DFT results

HfTi₄C₄N (space group R-3m) by r2SCAN → net magnetic moment 0.00 μB per formula unit
beta-Sn-type InSb by r2SCAN → net magnetic moment 0.00 μB per formula unit
PbTa₂O₆ (space group P4/mmm) by r2SCAN → net magnetic moment 0.00 μB per formula unit
NbCuGe (space group Pnma) by r2SCAN → net magnetic moment 0.00 μB per formula unit
V₂OF₅ (space group P1) by r2SCAN+U → net magnetic moment 3.00 μB per formula unit
LiScO2 (space group I41/amd) by r2SCAN → net magnetic moment 0.00 μB per formula unit
FeRh₄ZnIn₂ (space group P4/mmm) by r2SCAN → net magnetic moment 4.50 μB per formula unit
Ra₂MnO₄ (space group Fmm2) by HSE06 → net magnetic moment 3.00 μB per formula unit
D019 Ti3Ga (space group P63/mmc) by PBEsol → net magnetic moment 0.00 μB per formula unit
MnNi₅ (space group P4/mmm) by r2SCAN → net magnetic moment 7.12 μB per formula unit
MgCdS₂ (space group I-42d) by r2SCAN+rVV10 → net magnetic moment 0.00 μB per formula unit
PrAlO3 (space group Imma) by r2SCAN (remark: 4f moments left out) → net magnetic moment 0.00 μB per formula unit